NbW₅Mo₂ (I4/mmm, No. 139) by PET-OMAD-S (machine-learned potential) → lowest optical phonon at the zone centre (negative if imaginary) 123.1 cm⁻¹
AgAuZnGeTe₄ (I-4, No. 82), on the lattice of AgAuCdGeTe4 by HSE06 hybrid DFT → computed smallest direct gap 0.289 eV